r²SCAN+rVV10 gives amorphous Ti75Bi25 oxide (remark: a learned potential made the glass; this method failed its lab check; its conductivities tend to be low) an Allen-Feldman thermal conductivity at 100 K of 0.413 W m⁻¹ K⁻¹, an Allen-Feldman thermal conductivity at 150 K of 0.614 W m⁻¹ K⁻¹, an Allen-Feldman thermal conductivity at 200 K of 0.762 W m⁻¹ K⁻¹, an Allen-Feldman thermal conductivity at 250 K of 0.868 W m⁻¹ K⁻¹, an Allen-Feldman thermal conductivity at 400 K of 1.04 W m⁻¹ K⁻¹ and an Allen-Feldman thermal conductivity at 500 K of 1.09 W m⁻¹ K⁻¹.
r²SCAN+rVV10 predicts that amorphous Si51B31Al18 oxide (remark: a learned potential made the glass; this method failed its lab check; its conductivities tend to be low) has an Allen-Feldman thermal conductivity at 100 K of 0.383 W m⁻¹ K⁻¹, an Allen-Feldman thermal conductivity at 150 K of 0.527 W m⁻¹ K⁻¹, an Allen-Feldman thermal conductivity at 200 K of 0.630 W m⁻¹ K⁻¹, an Allen-Feldman thermal conductivity at 250 K of 0.706 W m⁻¹ K⁻¹, an Allen-Feldman thermal conductivity at 400 K of 0.846 W m⁻¹ K⁻¹ and an Allen-Feldman thermal conductivity at 500 K of 0.898 W m⁻¹ K⁻¹.
r²SCAN+rVV10 predicts that amorphous As₄₃Se₁₇S₄₀ (at.%) (remark: a learned potential made the glass; this method failed its lab check; its conductivities tend to be low) has an Allen-Feldman thermal conductivity at 100 K of 0.143 W m⁻¹ K⁻¹, an Allen-Feldman thermal conductivity at 150 K of 0.154 W m⁻¹ K⁻¹, an Allen-Feldman thermal conductivity at 200 K of 0.160 W m⁻¹ K⁻¹, an Allen-Feldman thermal conductivity at 250 K of 0.163 W m⁻¹ K⁻¹, an Allen-Feldman thermal conductivity at 400 K of 0.167 W m⁻¹ K⁻¹ and an Allen-Feldman thermal conductivity at 500 K of 0.168 W m⁻¹ K⁻¹.
r²SCAN+rVV10 gives amorphous Al₂O₃–SrO (56.2 mol% Al₂O₃, 43.8 mol% SrO) (remark: a learned potential made the glass; this method failed its lab check; its conductivities tend to be low) an Allen-Feldman thermal conductivity at 600 K of 1.11 W m⁻¹ K⁻¹.